First-principles data

compound & symmetry & method & unit cell volume (hexagonal axes) [Å³] & number of formula units Z \\
\hline
In3BP4 & R3m & PET-OMAD-S (machine-learned potential) & 524.2 & 3 \\